Compound & Symmetry & System & Theory & Remark & Result & expt. \\
\hline
trilayer nickelate La438 & - & - & r2SCAN+U & - & ρ$_{calc}$ 6.87 g/cm^3; decomposition energy (negative if stable) 122 meV/atom & - \\
Ge$_3$SnC$_4$ & P$\bar{6}$m2 & - & r2SCAN+rVV10 & - & ρ$_{calc}$ 4.801 g/cm^3; nearest-neighbor distance averaged over all atoms 1.920 angstrom; lattice constant a 3.325 angstrom; average distance from the Sn site to its 3 nearest neighbors 1.920 angstrom & - \\
manganocolumbite (manganese niobate) & - & - & r2SCAN+U & - & ρ$_{calc}$ 5.26 g/cm^3; decomposition energy (negative if stable) -59 meV/atom & density = 5.28 g/cm³ (manganocolumbite) \\
Fe$_5$PdGa$_6$ & Immm & no spin & r2SCAN meta-GGA & - & ρ$_{calc}$ 9.21 g/cm^3; cohesive energy (E$_{coh}$) 3.62 eV atom⁻¹; D(E$_F$) 0.95 per eV per atom & - \\
triclinic potassium gadolinium molybdate & - & - & r2SCAN+U & - & ρ$_{calc}$ 4.96 g/cm^3; decomposition energy (negative if stable) -36 meV/atom & - \\
amorphous TaBiO$_x$ (Ta:Bi = 70:30) & - & - & r2SCAN+rVV10 & a learned potential made the glass & volumetric mass density 8.014 g/cm^3; Young's modulus E 76.941 GPa; ⟨CN_cation⟩ 5.731; avg. bond length 2.081 angstrom; E$_{form}$ -2.654 eV atom⁻¹ & - \\
NiAl3 & C2/m & - & r2SCAN meta-GGA & - & ρ$_{calc}$ 3.97 g/cm^3; decomposition energy (negative if stable) 33 meV/atom; cohesive energy (E$_{coh}$) 4.24 eV atom⁻¹; D(E$_F$) 0.27 per eV per atom & NiAl3 (ε, Pnma): density = 3.95 g/cm³ \\
magnesium cyanamide (MgCN$_2$) & R$\bar{3}$m & - & r2SCAN meta-GGA & - & ρ$_{calc}$ 2.46 g/cm^3; decomposition energy (negative if stable) -317 meV/atom; cohesive energy (E$_{coh}$) 5.48 eV atom⁻¹ & - \\
K$_4$NpO$_2$(SO$_4$)$_2$Cl & P2/c & - & r2SCAN meta-GGA & - & ρ$_{calc}$ 3.40 g/cm^3 & - \\
HfInPo & P$\bar{3}$m1 & - & r2SCAN+rVV10 & - & ρ$_{calc}$ 9.39 g/cm^3; decomposition energy (negative if stable) 219 meV/atom; cohesive energy (E$_{coh}$) 4.16 eV atom⁻¹; D(E$_F$) 0.55 per eV per atom & - \\
amorphous Cu–W (67 at.% Cu and 33 at.% W) & - & - & r2SCAN meta-GGA & a learned potential made the glass; the alloy has partly unmixed; some cells are partly ordered & density d 12.9 g/cm^3 & - \\
Hg$_2$As$_3$P & Cm & - & r2SCAN meta-GGA & - & ρ$_{calc}$ 7.38 g/cm^3; cohesive energy (E$_{coh}$) 2.12 eV atom⁻¹; D(E$_F$) 0.14 per eV per atom & - \\